DFT results

With r2SCAN, we obtain for tetragonal BaO2 [I4/mmm] (strained +4.5% in shear between [110] and [001]) (remark: doubtful) a shortest center-to-vertex distance in the Ba coordination polyhedron of 2.685 Å.